| crystal | symmetry | functional | result |
|---|---|---|---|
| FeCoRh2 | P4/mmm | r²SCAN | on-site magnetic moment m_Fe 3.41 μ_B; on-site magnetic moment m_Co 2.31 μ_B; on-site magnetic moment m_Rh 1.08 μ_B |
| Sr4CuFe3O12 | Im-3m | r2SCAN+U | on-site magnetic moment m_Cu -0.39 μ_B; on-site magnetic moment m_Fe 3.26 μ_B |